Simulation summary

DFT-PBEsol predicts that a neutral Zr-site vacancy (site 4 of 4) in ScZr9Al2 [No. 123] (24-atom supercell, referenced to the pure elements) has a defect formation energy of 2.27 eV.
DFT-r2SCAN predicts that SrMnSb2 [No. 129] has a D_calc of 5.63 g/cm³, a decomposition energy ΔEd (compound minus competing phases) of -31 meV atom⁻¹, a cohesive energy of the solid of 3.28 eV/atom and a DOS at the Fermi level of 0.16 per eV per atom.
DFT-r2SCAN predicts that PdCo2RhO6 [No. 146] (R3 ordering, 75% unlike pairs) (remark: doubtful: it includes the strain energy of another functional's geometry) has a total energy minus that of the R3 configuration in which 100% of pairs are unlike of 44.66 meV atom⁻¹.
r²SCAN+rVV10 gives AlAsS3 [No. 12] a cell volume per atom of 21.7 Å³/atom.